* CaLaAgF6 (space group P3, #143), p-type transport: r2SCAN + spin-orbit coupling (remark: The holes are so heavy that they may hop rather than move in bands, which the calculation assumes) S at carrier concentration 1e+18 cm⁻³ and T = 300 K 768 μV/K, S at carrier concentration 1e+19 cm⁻³ and T = 300 K 570 μV/K, S at carrier concentration 1e+20 cm⁻³ and T = 300 K 372 μV/K, S at carrier concentration 1e+21 cm⁻³ and T = 300 K 180 μV/K
* ordered Mg0.5Zn0.5Te (space group Pmn2_1, #31), p-type transport: HSE06 + spin-orbit coupling S at carrier concentration 1e+18 cm⁻³ and T = 300 K 484 μV/K, S at carrier concentration 1e+19 cm⁻³ and T = 300 K 293 μV/K, S at carrier concentration 1e+20 cm⁻³ and T = 300 K 129 μV/K, S at carrier concentration 1e+21 cm⁻³ and T = 300 K 33 μV/K
* KCaCl3 (space group Pm-3m, #221), p-type transport: r2SCAN + spin-orbit coupling S at carrier concentration 1e+18 cm⁻³ and T = 300 K 735 μV/K, S at carrier concentration 1e+19 cm⁻³ and T = 300 K 537 μV/K, S at carrier concentration 1e+20 cm⁻³ and T = 300 K 340 μV/K, S at carrier concentration 1e+21 cm⁻³ and T = 300 K 149 μV/K
* Li3CuO3 (space group P42/mnm), holes: r2SCAN + spin-orbit coupling (remark: The undoped crystal's own electrons and holes change the coefficient by 10 μV/K or more up to 10¹⁸ per cm³ at 900 K, and the second set's often at heavier doping and lower temperature too. Those values hang on the gap, and on giving electrons and holes the same relaxation time. r2SCAN usually makes a gap too narrow; The holes are so heavy that they may hop rather than move in bands, which the calculation assumes) S at carrier concentration 1e+18 cm⁻³ and T = 300 K 798 μV/K, S at carrier concentration 1e+19 cm⁻³ and T = 300 K 600 μV/K, S at carrier concentration 1e+20 cm⁻³ and T = 300 K 402 μV/K, S at carrier concentration 1e+21 cm⁻³ and T = 300 K 208 μV/K